HSE06+D3 predicts that trigonal BiCl6Ga (No. 149) has a conventional cell volume of 229.6 Å³ and a number of formula units Z of 1.

CHGNet 0.3.0 (machine-learned potential) gives nickel (Ni) a cell volume (4 atoms) of 43.00 Å³.

r²SCAN+rVV10 predicts that rhombohedral GaS3Sc (No. 160) has a unit cell volume (hexagonal axes, Z = 3) of 316.9 Å³.

DFT (LDA) gives hexagonal ReSeTe (No. 187) (remark: doubtful) a volume of the conventional unit cell (Z = 2) of 126.8 Å³.

SevenNet-l3i5 (machine-learned potential) gives orthorhombic Al2GaN4Sc (No. 65) a unit cell volume (16 atoms) of 153.6 Å³.

DFT-r2SCAN gives Li3Pt4Ge (Cmmm) a unit cell volume (Z = 2) of 207.4 Å³.

DFT-PBE gives Ag2AlIn (Pmm2) a unit-cell volume of 77.19 Å³ and a number of formula units Z of 1.

PET-OMat-S (machine-learned potential) gives orthorhombic AuIn2Sb3 (No. 44) a cell volume V (Z = 2) of 411.5 Å³ and a volume per atom of 34.29 Å³.